DFT results

Rb3La2YS6 [C2/m] by hybrid DFT (HSE06) => calculated band gap 3.40 eV
Y3BiO6 [R-3] by G0W0 with spin-orbit coupling => calculated band gap 3.98 eV
defect chalcopyrite Ga$_{2}$ZnTe$_{4}$ by an optimally tuned hybrid with spin-orbit coupling => calculated band gap 1.77 eV [expt.: band gap 1.35 eV (defect chalcopyrite, 298 K)]
V6WSn [Pm-3], on the lattice of V6WGe by hybrid DFT (HSE06) => calculated band gap 0.00 eV